First-principles data

crystal & space group & method & DOS at EF with SOC [per eV per atom] \\
\hline
orthorhombic MnU2N3 & Immm & r²SCAN & 0.51 \\
tetragonal YNi4Au8 & I4/mmm & r²SCAN & 0.55 \\